Computed values

- rhombohedral In3GaP3Sb [R3m, rhombohedral]: DFT-r2SCAN cell volume V (hexagonal axes) 635.5 Å³, number of formula units Z 3
- CoCu [C2/m]: PET-OMat-S (machine-learned potential) cell volume V (8 atoms) 90.84 Å³, volume per atom 11.36 Å³
- tetragonal Y4LuP5 [I4/m, tetragonal]: DFT-r2SCAN cell volume V (20 atoms) 451.4 Å³
- monoclinic Cs2ThTe3 [C2/m, monoclinic]: r2SCAN+rVV10 cell volume V 1079 Å³, number of formula units Z 4